Formula & Symmetry & Case & Functional & Remark & Result & lab value \\
\hline
non-crystalline C72Si28 (density 2.006 g/cm³) & - & - & r2SCAN+rVV10 & a learned potential made the glass & tensile modulus 141.041 GPa; avg. bond length 1.739 angstrom; formation energy relative to the pure elements 0.569 eV atom⁻¹; pressure -4.101 GPa & - \\
CaTiIr & P4/nmm & - & DFT-r2SCAN & - & abs. cross section per particle volume (small sphere in water, 400–700 nm) 17 μm²/μm³; abs. cross section per particle volume (small sphere in water, 700–1350 nm) 5.6 μm²/μm³ & - \\
sodium magnesium hydride (NaMgH3) & Pnma, #62 & at 300 kelvin & DFT-r2SCAN & - & κ_L along a 6.3 W m⁻¹ K⁻¹; lattice thermal conductivity along [010] 6.2 W m⁻¹ K⁻¹; phonon thermal conductivity parallel to c 5.5 W m⁻¹ K⁻¹ & - \\
PuH2CP2O6 & C2/m, #12 & - & DFT-HSE06 & - & theoretical energy gap 3.07 eV & - \\
potassium trivanadate (KV3O8) & P2_1/m, #11 & holes in the valence band & r2SCAN + SOC & The holes are so heavy that they may hop rather than move in bands, which the calculation assumes & maximum PF/τ at 300 K 8.8 ×10¹⁰ W/(m K² s); maximum PF/τ at 600 K 12 ×10¹⁰ W/(m K² s); maximum PF/τ at 900 K 14 ×10¹⁰ W/(m K² s) & - \\
Ca4Au2Ge (calcium gold germanide) & R-3m, #166 & (10-11) surface, 4.3 Å thick film & DFT-HSE06 & doubtful: it includes the strain energy of another functional's geometry & γ_surf 0.70 J/m² & - \\
BiRhTe (bismuth rhodium telluride) & Pmn2_1, #31 & - & DFT-r2SCAN & - & shear modulus G 51.8 GPa; tensile modulus 132 GPa; ν 0.28; crystallographic density D_x 9.93 g/cm3; bulk modulus 98.9 GPa; Ranganathan–Ostoja-Starzewski anisotropy index 0.56 & BiRhTe (pyrite type): density = 10.61 g/cm³ (298 K, X-ray density) \\
LaNiP (lanthanum nickel phosphide) & P6_3/mmc, #194 & (10-10) surface, terminated by half a plane of La, with NiP beneath & DFT-r2SCAN & - & γ_surf 1.54 J/m² & - \\
SrH2 & P4/nmm & - & DFT-r2SCAN & - & crystallographic density D_x 3.27 g/cm3; atomisation energy per atom 2.79 eV atom⁻¹ & SrH2 (Pnma): cohesive energy = 2.69 eV per atom; SrH2 (orthorhombic, Pnma): density = 3.26 g/cm³ \\
intermetallic La2PtAu3Sn4 & P-4m2, #115 & - & DFT-r2SCAN & - & La-site V_zz 3.16 ×10²¹ V/m²; asymmetry parameter η of the La EFG tensor 0.51; size of the La NMR quadrupolar coupling C_Q 15.7 MHz; highest nuclear quadrupole resonance frequency of lanthanum 3.28 MHz & - \\
RbLiNpO3 (rubidium lithium neptunium oxide) & Cmcm, #63 & - & DFT-r2SCAN & - & V/N 16.3 A^3/atom & - \\
cordierite (Mg2Al4Si5O18) & - & Li_{Mg} defect & r2SCAN with HSE06 band edges & further charges may be stable & zero-phonon line for electron capture in charge state 0 4.86 eV; reorganisation energy λ for electron capture by a centre of charge 0 1.47 eV; mean phonon energy E_ph for capture of an electron by the 0 charge state 83 meV; lower bound on the HR factor for electron capture at charge 0 17.6; classical barrier for nonradiative electron capture in the 0 charge state 1.96 eV; PL peak position for radiative electron capture by the 0 charge state 3.39 eV & - \\
Ga3AlN3P & P3m1, #156 & - & LAK & - & density of states within about 0.2 eV of the Fermi energy 0.037 states/eV per atom & - \\
interface of La0.5Y0.5Al0.25Sc0.75O3 with LaSc0.75Y0.25O3 on PbSn0.5Ti0.5O3(001) & - & - & a dielectric-dependent hybrid + SOC & - & valence band step from the second layer to the first layer -0.007 eV; theoretical bandgap of the first layer 6.349 eV; theoretical bandgap of the second layer 6.350 eV & - \\
intermetallic YNiIn4 & Cmcm, #63 & - & DFT-r2SCAN & - & imaginary part of the interband dielectric function at 3 eV 17; imaginary part of the interband dielectric function at 5 eV 6.8 & - \\
Ca4(CN2)N2 & Pnma, #62 & - & DFT-r2SCAN & - & Ca rms displacement from equilibrium along a, ⟨u_a²⟩^(1/2), at 298 K 0.085 angstrom; √⟨u_b²⟩ of Ca at 298 K 0.085 angstrom; u_rms,∥c(Ca, 298 K) 0.092 angstrom; C rms displacement from equilibrium along a, ⟨u_a²⟩^(1/2), at 298 K 0.098 angstrom; √⟨u_b²⟩ of C at 298 K 0.102 angstrom; u_rms,∥c(C, 298 K) 0.102 angstrom & - \\